First-principles data

Ba₃SrMg₄F₁₆ [Cm, no. 8] | HSE | calculated bandgap energy: 9.12 eV